According to PBEsol, NbNiB3 in No. 63 has a cell volume V (Z = 4) of 174.0 Å³.
At the r2SCAN level, SrPtAs2O5 in No. 14 shows a cell volume V (Z = 4) of 600.1 Å³.
At the rev-vdW-DF2 level, BaCu2Si in No. 59 shows a cell volume V (Z = 2) of 170.9 Å³.
According to PBEsol, Li2MgGa in No. 216 has a cell volume V of 270.6 Å³, a number of atoms in the cell of 16 and a volume per atom of 16.91 Å³.
At the SevenNet-l3i5 (machine-learned potential) level, TaTiCN in No. 160 shows a cell volume V (hexagonal axes) of 126.5 Å³ and a number of atoms in the cell of 12.
At the rev-vdW-DF2 level, InBNP in No. 156 shows a cell volume V of 110.5 Å³ and a number of atoms in the cell of 8.
At the r²SCAN+rVV10 level, SrPd in No. 63 shows a cell volume V (Z = 4) of 212.7 Å³ and a volume per atom of 26.59 Å³.
According to PBEsol, Ru5Rh in No. 187 has a cell volume V (Z = 1) of 80.06 Å³.